Calculated properties

| Formula | Space group | Theory | Density of states at the Fermi energy [per eV per atom] |
|---|---|---|---|
| PtNiLa2 | Amm2, No. 38 | r²SCAN | 0.76 |
| Ca3La2Au4 | P21/c | r²SCAN | 0.71 |
| InBi3Ag3Se8 | R-3m, No. 166 | r2SCAN+rVV10 | 0.28 |
| Pa3Ce3LiS8 | R-3m, No. 166 | r²SCAN | 0.36 |
| AlMn8W3 | P3m1, No. 156 | r²SCAN | 0.77 |
| In6Au12Ca | R-3, No. 148 | r²SCAN | 0.31 |
| Fe2ScC2 | Fddd, No. 70 | r²SCAN | 0.62 |
| ScRhIr2B | P4/mmm | r²SCAN | 0.51 |
| Zn4PtMn | Cmmm, No. 65 | r²SCAN | 0.28 |
| Bi2Pd8Sc | C2/m, No. 12 | r²SCAN | 0.44 |
| InFe4Ti5 | P4/mmm, No. 123 | r²SCAN | 0.71 |
| AlFe6B2 | Immm, No. 71 | r²SCAN | 0.50 |